Calculated properties

hybrid DFT (HSE06) predicts that AgAl2CuS4 (I-42m) has a computed lowest direct bandgap of 2.58 eV and a computed E_g^SOC of 2.56 eV.

r²SCAN+U predicts that BaCuF6Fe (R-3m) has a computed lowest direct bandgap of 0.19 eV.

hybrid DFT (HSE06) predicts that MnSO4·4H2O (P21/c) has a computed lowest direct bandgap of 5.55 eV.

PBE0 predicts that Ba2Cu2LaNbO8 (I4/mcm) has a computed lowest direct bandgap of 3.79 eV, a computed E_g^SOC of 3.18 eV, a crystal density of 6.68 g/cc and an energy above the lowest-energy combination of other phases of -12 meV/atom.